With PBEsol, we obtain for Al4NP2Sb (P-4m2, no. 115) (ε_biax = +1.6% in the (110) plane, all other strains zero) a minimum optical phonon frequency ω_min at the Γ point (imaginary modes negative) of 63.60 cm-1.
Calculations on KZn(HSO4)(SO4)·2H2O (P1, no. 1) with r²SCAN shifted to the HSE06 gap yield a RI (long-wavelength limit) of 1.55, an electronic dielectric constant of 2.41, a real refractive index (589 nm) of 1.56, a long-wavelength refractive-index anisotropy of 0.026, a birefringence (λ = 589 nm) of 0.027 and a V-number of 84.
With r2SCAN, we obtain for KNaLaNbO5(001) (P4/nmm, no. 129) a valence band maximum below the vacuum level of 4.6 eV.
Calculations on NbAu3 (I4/mmm, no. 139) with r²SCAN+rVV10 yield a heat of formation of 0.0 eV per atom.
With LDA, we obtain for tetragonal platinum(II) sulfide (-0.5% uniaxial strain parallel to [100]) a calculated VBM–CBM gap of 0.4 eV. In the lab, PtS (tetragonal, B17, P42/mmc) shows a band gap of 0.64 eV (polycrystal, thermal gap, p-type).
With r²SCAN+rVV10, we obtain for K3Os(SO2)(CN)4·H2O (P-1, no. 2) an E above hull of 159 meV atom⁻¹, a cohesive energy of 5.04 eV per atom, a calculated density of 3.00 g/cc and a SOC-corrected formation energy of -0.723 eV per atom.
Calculations on an Au (110) contact to ML WSi2N4 with r²SCAN+rVV10 yield an unrelaxed W_sep of 0.473 J m⁻², an interlayer spacing at the contact of 2.92 Å, a WF of the contact of 5.03 eV and a shift of the vacuum level caused by the 2D overlayer of -0.866 eV.
Calculations on arsenic tritelluride (P2_1/c, no. 14) with r²SCAN+rVV10 yield a heat of formation of 0.0 eV per atom. As measured, As2Te3 (C2/m) has a formation enthalpy of -38 kJ/mol, or -0.0788 eV/atom.
Calculations on Fe12CoGe3 (Pm-3m) with r2SCAN yield a color coordinate L* of 80, an a* value of -2, a CIE 1976 b* coordinate of 2 and a metric chroma C*ab of 2.
With r2SCAN, we obtain for Rb2SiH2F4 (C2/m, no. 12) an electron DOS effective mass of 2.0 m0, a CB effective density of states at 300 K of 7.3e+19 per cm³, an energy separation between the two lowest conduction bands of 0.20 eV, a hole effective mass mp* of 8.6 m0, a DOS effective mass m*_DOS (holes) of 11 m0 and an effective valence band density of states (300 K) of 9.6e+20 per cm³.
Calculations on CuInS2 (103) on top of CuGaSe2 (103), coincidence cell 3 with r²SCAN+rVV10 (remark: not checked against measurements) yield a band offset VBM(CuInS2) − VBM(CuGaSe2) of -0.13 eV and a band offset CBM(CuInS2) − CBM(CuGaSe2) of -0.35 eV.
With r²SCAN+rVV10, we obtain for C26H14Cl2N2O4 (P-1) an effective hole mass at 4 degrees from the direction perpendicular to the a–c plane of 1.7 m0, a hole effective mass at 5° from the normal to the bc plane of 4.8 m0 and a hole band mass in a direction inclined at 4° to [001] of 8.6 m0.